{"formula": "KCuSbBr6", "sg": "C2", "xc": "r2SCAN+rVV10", "nearest neighbours (Cu–Br) [Å]": 2.44, "nearest neighbours (Sb–Br) [Å]": 2.68, "nearest neighbours (K–Br) [Å]": 3.22}
{"formula": "CaMg(AsO4)F", "sg": "C2/c", "case": "V_As defect", "xc": "HSE", "transition level above valence band (+2/+1) [eV]": 1.77, "transition level below conduction band (+2/+1) [eV]": 4.55, "transition level above valence band (+1/0) [eV]": 3.34, "transition level below conduction band (+1/0) [eV]": 2.98, "transition level above valence band (0/-1) [eV]": 3.50, "transition level below conduction band (0/-1) [eV]": 2.81}
{"formula": "SrTa2V2O11", "sg": "Cm", "case": "electrons", "xc": "r2SCAN with spin–orbit coupling", "highest power factor over relaxation time (300 K) [×10¹⁰ W/(m K² s)]": 4.3, "highest power factor over relaxation time (600 K) [×10¹⁰ W/(m K² s)]": 11, "highest power factor over relaxation time (900 K) [×10¹⁰ W/(m K² s)]": 18}
{"formula": "Ag2TiTeO6", "sg": "R3", "xc": "r²SCAN", "formation energy [eV per atom]": -1.48}
{"formula": "Ba2SrNp3N8", "sg": "R3m", "xc": "r2SCAN shifted to the HSE06 gap", "calculated onset above band gap [eV]": 0.33, "onset of direct absorption at 10 per μm [eV]": 2.51, "direct absorption at 589 nm [per μm]": 0.96, "efficiency of an ideal solar cell 0.5 μm thick by direct absorption [%]": 18.8}
{"formula": "PtSSe", "sg": "P-3m1", "xc": "sX-LDA", "remark": "doubtful: the gap is so narrow that the bands may be crossed or inverted", "calculated band gap [eV]": 0.04}
{"formula": "C6H17Cl3GeO2P2", "sg": "P-1", "xc": "r2SCAN+rVV10", "electron effective mass [electron masses]": 6.80}
{"formula": "stannous fluoroborate", "sg": "C2/m", "case": "conduction electrons", "xc": "HSE06 with spin–orbit coupling", "Seebeck coefficient at 900 K (doping 1e+18 per cm³) [μV/K]": -682, "Seebeck coefficient at 900 K (doping 1e+19 per cm³) [μV/K]": -484, "Seebeck coefficient at 900 K (doping 1e+20 per cm³) [μV/K]": -289, "Seebeck coefficient at 900 K (doping 1e+21 per cm³) [μV/K]": -117}
{"formula": "CaMn2HfO6", "sg": "R3", "xc": "r2SCAN+U", "field gradient Vzz (Ca) [×10²¹ V/m²]": 2.33, "field gradient's asymmetry (Ca)": 0.00, "quadrupole coupling size (Ca) [MHz]": 2.30, "highest NQR line (Ca) [MHz]": 0.493, "field gradient Vzz (Hf) [×10²¹ V/m²]": 20.6, "field gradient's asymmetry (Hf)": 0.00}
{"formula": "NaSr7Ge8O24", "sg": "Pm-3m", "xc": "r²SCAN", "formation energy [eV per atom]": -2.31}
{"formula": "CrMnSb2O8", "sg": "Cmmm", "case": "+0.75% shear strain between [010] and [100]", "xc": "r²SCAN", "mean distance to the nearest neighbour [Å]": 1.974, "shortest distance from Sb to its first shell of neighbours [Å]": 1.973, "longest distance from Sb to its first shell of neighbours [Å]": 2.016}
{"formula": "antifluorite potassium sulphide", "xc": "r2SCAN+rVV10", "calculated band gap [eV]": 2.69}
{"formula": "LiH4IO6·H2O", "sg": "P-1", "case": "holes", "xc": "r2SCAN with spin–orbit coupling", "Seebeck coefficient at 300 K (doping 1e+18 per cm³) [μV/K]": 683, "Seebeck coefficient at 300 K (doping 1e+19 per cm³) [μV/K]": 485, "Seebeck coefficient at 300 K (doping 1e+20 per cm³) [μV/K]": 289, "Seebeck coefficient at 300 K (doping 1e+21 per cm³) [μV/K]": 108}
{"formula": "ZrTi3N2", "sg": "Amm2", "case": "(010) surface, 13.9 Å film", "xc": "r²SCAN", "mean distance to the nearest neighbour [Å]": 2.085, "distance between the film's outermost nuclei [Å]": 12.99, "shortest distance between two atoms [Å]": 1.992}
{"formula": "Mg2Rh3P", "sg": "R-3m", "xc": "r²SCAN", "unscreened plasma energy of free electrons [eV]": 3.98, "least unscreened plasma energy over polarisations [eV]": 3.05, "lowest plasmon [eV]": 15.37, "plasmonic quality −ε1/ε2 at 633 nm": 0.01, "sunlight absorbed by an opaque piece [%]": 40, "daylight through a 10 nm film [%]": 18}
{"formula": "VCoCuAl", "sg": "F-43m", "xc": "r²SCAN", "magnetic moment [μB per atom]": 0.00}
{"formula": "sodium hydrogen difluoride", "sg": "Pnnm", "xc": "r²SCAN", "elastic constant (C44) [GPa]": 8.7, "elastic constant (C55) [GPa]": 16.1, "elastic constant (C66) [GPa]": 20.5}
{"formula": "Ba2Fe2OSe2F2", "sg": "I4/mmm", "xc": "r²SCAN", "bulk modulus [GPa]": 69}
{"formula": "o-diphosphorus pentoxide", "case": "Cl_O defect, site 16b at 0.08 0.31 0.02", "xc": "r2SCAN with HSE06 band edges", "remark": "further charges may be stable", "transition level above valence band (+1/-1) [eV]": 4.62, "transition level below conduction band (+1/-1) [eV]": 3.00}
{"formula": "monolayer WSe2 on AuIn2(111)", "xc": "r2SCAN+rVV10", "unrelaxed work of separation [J/m²]": 0.394, "spacing [Å]": 3.00, "work function of the contact [eV]": 4.21, "change of vacuum level on adding the sheet [eV]": 0.0557}
{"formula": "La(BF4)3", "sg": "P6_3/m", "xc": "r²SCAN", "mean on site force constant (La) [N/m]": 220, "mean on site force constant (B) [N/m]": 585, "mean on site force constant (F) [N/m]": 221}
{"formula": "C12H8CuN2O4", "sg": "Cc", "xc": "r2SCAN+rVV10", "gap slope with pressure [meV/GPa]": -24.2, "calculated gap slope with log volume [eV]": 0.24, "calculated least direct gap slope with log volume [eV]": 0.06, "hydrostatic bulk modulus [GPa]": 9.7}
{"formula": "ZnMn2F6", "sg": "P4_2/mnm", "xc": "r2SCAN+U and HSE06", "static dielectric constant": 7.5}
{"formula": "Sn3As2Te2S4", "sg": "R-3m", "case": "H_i defect", "xc": "a hydrogen-like model (on r2SCAN+rVV10's band mass)", "remark": "a hydrogen-like estimate", "defect's deepest level, from the nearer band edge [eV]": 0.00, "defect's acceptor level, above the valence-band top [eV]": 0.00}
{"formula": "ScMnPt6", "sg": "P4/mmm", "xc": "GGA-PBEsol", "resistivity at 300 K (a) [μΩ cm]": 14, "resistivity at 300 K (c) [μΩ cm]": 18}
{"formula": "TbYO2(O2)", "sg": "Cm", "xc": "r²SCAN", "electron density of states mass [m_e]": 2.4, "effective density of conduction states at 300 K [per cm³]": 9.2e+19, "distance to the next conduction band [eV]": 1.18, "hole mass [m_e]": 1.6, "hole density of states mass [m_e]": 3.1, "effective density of valence states at 300 K [per cm³]": 1.4e+20}
{"formula": "KBa2CrCl8", "sg": "P-1", "xc": "HSE", "calculated band gap [eV]": 3.59}
{"formula": "YbRu2Ge2", "sg": "I4/mmm", "xc": "r²SCAN", "calculated band gap with spin-orbit coupling [eV]": 0.00}
{"formula": "BaCaPtAl", "sg": "R3m", "xc": "r2SCAN+rVV10", "states at the Fermi level per eV per atom of its element (Ba 5d)": 0.91, "states at the Fermi level per eV per atom of its element (Ca 3d)": 0.40, "states at the Fermi level per eV per atom of its element (Pt 5d)": 0.23, "states at the Fermi level per eV per atom of its element (Al 3p)": 0.90}
{"formula": "ScPtGaSi", "sg": "Amm2", "xc": "r²SCAN", "plasma frequency [eV]": 3.59, "rms Fermi velocity [×10⁵ m/s]": 5.45, "resistivity times mean free path [×10⁻¹⁶ Ω m²]": 23.4, "lowest plasma frequency [eV]": 3.31, "highest plasma frequency [eV]": 3.83, "resistivity times mean free path along best axis [×10⁻¹⁶ Ω m²]": 20.7}
{"formula": "Zr2NbVN4", "sg": "Pmm2", "xc": "HSE", "formation energy [eV per atom]": -1.39}
{"formula": "BaNiO2", "sg": "Cmcm", "case": "holes", "xc": "r2SCAN+U with spin–orbit coupling", "Seebeck coefficient at 300 K (doping 1e+18 per cm³) [μV/K]": 648, "Seebeck coefficient at 300 K (doping 1e+19 per cm³) [μV/K]": 451, "Seebeck coefficient at 300 K (doping 1e+20 per cm³) [μV/K]": 260, "Seebeck coefficient at 300 K (doping 1e+21 per cm³) [μV/K]": 105}